Simulation summary

compound & space group & system & theory & remark & result \\
\hline
β-Li3TaO4 & - & Li_Ta, at the defect's most favorable μ limit & r²SCAN with HSE06 band edges & - & formation energy in the +3 charge state with the Fermi level at the valence band maximum 1.14 eV; formation energy in the +2 charge state with the Fermi level at the valence band maximum 1.99 eV; formation energy in the +1 charge state with the Fermi level at the valence band maximum 3.26 eV; formation energy in the -1 charge state with the Fermi level at the valence band maximum 5.89 eV; formation energy in the -2 charge state with the Fermi level at the valence band maximum 8.41 eV; formation energy in the -3 charge state with the Fermi level at the valence band maximum 11.30 eV \\
2H-WTe2 & P63/mmc & I_Te, at the defect's most favorable μ limit & r²SCAN+rVV10 with HSE06 band edges & further charges may be stable & formation energy in the +1 charge state with the Fermi level at the valence band maximum 1.39 eV; formation energy in the -1 charge state with the Fermi level at the valence band maximum 3.84 eV \\